Computed values

1. Th3Ni2CuIn3 [P-62m, #189]: r2SCAN bulk modulus B_0 99 GPa
2. LiNb(AsO4)2 [C2/m, #12]: r2SCAN+rVV10 bulk modulus B_0 41 GPa